Calculated properties

| Crystal | Symmetry | Functional | Minimum direct energy gap less the fundamental gap with the dielectric-dependent hybrid DD-r²SCANH [eV] |
|---|---|---|---|
| orthorhombic Li1 Na2 O4 P1 | Cmc21 | DD-r2SCANH | 0.03 |
| chalcopyrite CdSiAs2 | I-42d | DD-r2SCANH with spin-orbit coupling | 0.00 |
| monoclinic Li1 S2 Sb1 | C2/c | DD-r2SCANH with spin-orbit coupling | 0.03 |
| monoclinic Be1 O6 V2 | C2 | DD-r2SCANH | 0.04 |
| RbTaO3 | R3m | DD-r2SCANH with spin-orbit coupling | 0.56 |
| orthorhombic Cl6 Ra1 Sr2 | Immm | DD-r2SCANH with spin-orbit coupling | 0.14 |
| rhombohedral Ga1 O3 Rh1 | R3c | DD-r2SCANH with spin-orbit coupling | 0.05 |
| monoclinic lithium metaphosphate | Cc | DD-r2SCANH | 0.02 |
| rhombohedral Bi1 I1 In1 Se2 | R3m | DD-r2SCANH with spin-orbit coupling | 0.00 |
| orthorhombic K2 P2 Pt1 | Cmcm | DD-r2SCANH with spin-orbit coupling | 0.09 |
| monoclinic B2 Li1 O4 Rb1 | P21 | DD-r2SCANH with spin-orbit coupling | 0.10 |
| trigonal Li2 Mg1 O2 | P-3m1 | DD-r2SCANH | 0.00 |
| monoclinic Cs1 Ga1 Se1 Te1 | C2/m | DD-r2SCANH with spin-orbit coupling | 0.46 |
| NaSnN | P63mc | DD-r2SCANH with spin-orbit coupling | 0.28 |
| cubic Au4 Cs3 K1 | Im-3m | DD-r2SCANH with spin-orbit coupling | 0.00 |
| tetragonal Cl1 F1 Yb1 | P4/nmm | DD-r2SCANH with spin-orbit coupling | 0.00 |
| brannerite-type magnesium metavanadate | - | DD-r2SCANH | 0.01 |
| monoclinic Cs1 O2 P1 S1 | P21/c | DD-r2SCANH with spin-orbit coupling | 0.00 |
| monoclinic copper diphosphide | P21/c | DD-r2SCANH with spin-orbit coupling | 0.01 |
| LiCuIn2Te4 | I-4 | DD-r2SCANH with spin-orbit coupling | 0.00 |
| monoclinic Na1 Rb1 Te2 Zn1 | C2/m | DD-r2SCANH with spin-orbit coupling | 0.00 |
| orthorhombic F10 Pb3 Zr1 | Cmcm | DD-r2SCANH with spin-orbit coupling | 0.09 |
| orthorhombic thallium(I) chloride | Cmmm | DD-r2SCANH with spin-orbit coupling | 0.38 |
| Cs2Nb3ReO12 | R3m | DD-r2SCANH with spin-orbit coupling | 0.02 |